Simulation summary

Task: estimate the rev-vdW-DF2 result for zircon-type CeVO₄.
Answer: m_spin(Ce) 0.72 Bohr magnetons